Calculations on the (0 0 1) surface plane of monoclinic AgAl(SO4)2 (space group C2/m, monoclinic) (terminated by half a plane of Ag, with O beneath) with r²SCAN yield a specific surface energy of 0.36 J/m².

Calculations on the (1 1 1) surface plane of PbFCl-type LaSF (La-terminated, with S beneath) with r²SCAN yield a specific surface energy of 0.73 J/m².

With r²SCAN, we obtain for the (01-18) surface plane of rhombohedral Na6LaSb3 (space group R-3m, rhombohedral) (remark: may be polar) a specific surface energy of 0.44 J/m².

With r²SCAN, we obtain for the (010) surface of Ir2Zn2B (space group Cmcm) (ending in 2 Zn over Zn) a specific surface energy of 1.39 J/m².

With r²SCAN, we obtain for the (01-12) surface plane of rhombohedral ScZr4Te8 (space group R-3m, rhombohedral) a specific surface energy of 0.38 J/m².

With r²SCAN, we obtain for the (1 1 2) surface plane of tetragonal BaPdSn3 (space group I4mm, tetragonal) a specific surface energy of 0.63 J/m².

Calculations on the (10-14) surface plane of rhombohedral MgCd2As6O18 (space group R-3m, rhombohedral) with r2SCAN+rVV10 yield a specific surface energy of 1.23 J/m².

Calculations on the (1 0 0) surface plane of orthorhombic MgZr2O5 (space group Cmcm, orthorhombic) (MgZr2O5-terminated, with MgZr2O5 beneath) with r²SCAN yield a specific surface energy of 1.06 J/m².

With r²SCAN, we obtain for the (0 1 1) surface plane of orthorhombic ZrTiC (space group Pmmn, orthorhombic) a specific surface energy of 2.08 J/m².

With r²SCAN, we obtain for the (0001) surface plane of trigonal K2Ca2Si2O7 (space group P-31m, trigonal) a specific surface energy of 1.04 J/m².

With r²SCAN, we obtain for the (001) surface of SmMn2Si2 (space group I4/mmm) (ending in half a plane of Sm over Si) a specific surface energy of 1.67 J/m².

With r²SCAN, we obtain for the (010) surface of NbPtGe (space group Pnma) (9.8 Å film) a specific surface energy of 2.01 J/m².

With optB88-vdW, we obtain for the (11-20) surface plane of hexagonal TaVB4 (space group P6/mmm, hexagonal) (9.1-Å-thick slab) (remark: doubtful: it includes the strain energy of another functional's geometry) a specific surface energy of 2.89 J/m².

Calculations on the (1 1 1) surface plane of cubic CdO (space group Pm-3n, cubic) (7.2-Å-thick slab) with GGA-PBEsol yield a specific surface energy of 0.58 J/m². Measurements on CdO (Fm-3m) find a mean surface energy of 0.5 J/m² (rough surface enthalpy from heat of dissolution of powder, heat of solution calorimetry).

With r2SCAN+U, we obtain for the (3 1 -1) surface plane of monoclinic Hg2Mn3O8 (space group C2/m, monoclinic) a specific surface energy of 0.89 J/m².

With r²SCAN, we obtain for the (1 2 0) surface plane of orthorhombic MgAl2SiN4 (space group Pmn2_1, orthorhombic) a specific surface energy of 2.24 J/m².

Calculations on the (0 0 1) surface plane of orthorhombic HfZrCuSi4 (space group Cmcm, orthorhombic) (5.5-Å-thick slab) with GGA-PBEsol yield a specific surface energy of 2.06 J/m².

Calculations on the (1 1 0) surface plane of cubic Fr2Se (space group Fm-3m, cubic) (8.9-Å-thick slab) with HSE yield a specific surface energy of 0.17 J/m².